DFT results

r2SCAN predicts that CrPd3 (I4/mmm, tetragonal) has an energy above hull (E_hull) of 15 meV atom⁻¹, an E_coh per atom of 4.09 eV/atom, a DOS at EF of 1.02 per eV per atom, a bare electronic specific heat coefficient γ of 9.64 mJ/(mol K²) and a ρ_calc of 10.45 g/cc.

PBEsol predicts that delafossite CuInO2 (R-3m) has an isobaric heat capacity at 300 K of 80.84 J/(mol K) and an absolute entropy at 298.15 K of 97.72 J/(mol K).

r²SCAN, harmonic predicts that BiAlO3 (P212121) has a high-to-low edge ratio of the lowest-lying vibrational band gap at the r2SCAN level (1 if no gap opens) of 1.05, a r2SCAN ZPE of 69.6 meV atom⁻¹ and a harmonic vibrational entropy at 298 K from r2SCAN of 107.0 J/(mol K).

r2SCAN gives Hf2TaRu5Si2 (P4/mbm, tetragonal) an energy above hull (E_hull) of 0.0 meV atom⁻¹, an E_coh per atom of 6.92 eV/atom, a DOS at EF of 0.35 per eV per atom, a bare electronic specific heat coefficient γ of 8.2 mJ/(mol K²), a ρ_calc of 11.96 g/cc and a ΔHf (incl. SOC) of -0.770 eV/atom.

PBEsol+DMFT gives CaAlNi4 (F-43m, cubic) (in the unit cell of CaMgNi4) an electronic specific-heat coefficient γ of 16.614 mJ/(mol K²).

PBEsol+DMFT gives Ti2AuB2 (Cmmm) an electronic specific-heat coefficient γ of 4.715 mJ/(mol K²).

PBEsol+DMFT gives Co4Pt5Zn (P4/mmm, tetragonal) an electronic specific-heat coefficient γ of 177.9 mJ/(mol K²).

r²SCAN+rVV10 gives Ba6SeS5 (C2/m, monoclinic) a constant-volume heat capacity at 50 K of 126 J/(mol K), a constant-volume heat capacity at 100 K of 224 J/(mol K), a constant-volume heat capacity at 200 K of 277 J/(mol K), a constant-volume heat capacity at 298 K of 289 J/(mol K), a constant-volume heat capacity at 600 K of 296 J/(mol K) and a constant-volume heat capacity at 1000 K of 299 J/(mol K).

r2SCAN predicts that Ba2(O2)F2 (C2/m, monoclinic) has a constant-volume heat capacity at 50 K of 39.6 J/(mol K), a constant-volume heat capacity at 100 K of 86.4 J/(mol K), a constant-volume heat capacity at 200 K of 122.4 J/(mol K), a constant-volume heat capacity at 298 K of 134.4 J/(mol K), a constant-volume heat capacity at 600 K of 144.6 J/(mol K) and a constant-volume heat capacity at 1000 K of 147.6 J/(mol K).

PBEsol+DMFT predicts that the (10-10) face of Ti6In2O (P-3m1, trigonal) (thickness t = 5.1 Å) has an electronic specific-heat coefficient γ of 48.501 mJ/(mol K²).

r2SCAN predicts that Pb2(CO3)F2 (Pbcn) has a constant-volume heat capacity at 50 K of 57.6 J/(mol K), a constant-volume heat capacity at 100 K of 103.2 J/(mol K), a constant-volume heat capacity at 200 K of 137.6 J/(mol K), a constant-volume heat capacity at 298 K of 153.6 J/(mol K), a constant-volume heat capacity at 600 K of 179.2 J/(mol K) and a constant-volume heat capacity at 1000 K of 190.4 J/(mol K).

r2SCAN gives Y6Mg5Ag (Cmmm, orthorhombic) an energy above hull (E_hull) of 18 meV atom⁻¹, an E_coh per atom of 3.14 eV/atom, a DOS at EF of 1.04 per eV per atom, a bare electronic specific heat coefficient γ of 29.4 mJ/(mol K²) and a ρ_calc of 3.90 g/cc.